First-principles data

PBEsol+DMFT gives Ti3Se4 (C2/m) an electronic heat capacity coefficient γ of 23.632 mJ/(mol K²).